When InTiVBr$_{6}$ (space group C2) is calculated with r²SCAN+U+rVV10, the effective mass of electrons is 7.50 mₑ. We ran r²SCAN on NiCoVS$_{4}$ (space group Imma) and found that its nearest-neighbour Ni–S distance is 2.15 Å, its nearest-neighbour Co–S distance is 2.29 Å and its nearest-neighbour V–S distance is 2.36 Å. We ran r²SCAN+rVV10 on GeSe2 (space group P42/nmc) (no spin) and found that its mass density is 4.99 g/cm3 and its cohesive energy of the solid is 3.43 eV atom⁻¹. In the lab, GeSe2 (layered, α-GeS2 type, P21/c) shows a density of 4.39 g/cm³. In the lab, GeSe2 (phase not stated) shows a cohesive energy of 3.14 eV per atom (heats of formation). We ran HSE06+D3(BJ) on a sheet of TiSnSSe3 (space group Cm) (1 layer) and found that its DOS near E$_{F}$ (about ±0.2 eV) is 0.107 states/eV per atom.